Simulation summary

Crystal, Symmetry, Theory, Isochoric heat capacity (50 K) [J/(mol K)], Isochoric heat capacity (100 K) [J/(mol K)], Isochoric heat capacity (200 K) [J/(mol K)], Isochoric heat capacity (298 K) [J/(mol K)], Isochoric heat capacity (600 K) [J/(mol K)], Isochoric heat capacity (1000 K) [J/(mol K)]
SrNi2Fe(PO4)3, No. 74, r2SCAN+U, 38, 124, 245, 317, 414, 450
Mg6SiO8, No. 225, r2SCAN, 8, 54, 182, 260, 339, 362
Tl6SeI4 (thallium selenoiodide), No. 128, r2SCAN+rVV10, 219, 257, 270, 273, 274, 274
Lu3Ga5O12 garnet, -, r2SCAN, 56, 154, 300, 380, 462, 484
ordered K2.5Na0.5CeS3O12, No. 12, r2SCAN+U, 84, 179, 268, 325, 412, 448
Ca3Cu2O5, No. 71, r2SCAN, 23, 88, 172, 206, 237, 245
Cd3BeSe4, No. 215, r2SCAN+rVV10, 74.4, 130.4, 172.8, 185.6, 196.0, 198.4
NiSb2 (nickel diantimonide), No. 58, r2SCAN, 24.6, 51.0, 67.2, 71.1, 73.8, 74.4
BaSr2Ca2F10, I4/mmm, r2SCAN, 58, 180, 300, 338, 364, 370
CaFe2P2, I4/mmm, r2SCAN, 21.0, 58.5, 97.5, 111.0, 121.0, 123.5
B1 lanthanum arsenide (LaAs), -, r2SCAN+rVV10, 20.0, 38.2, 46.6, 48.4, 49.4, 49.8
SD-Li2PO2N, -, r2SCAN, 5.4, 23.4, 65.4, 93.0, 128.4, 141.0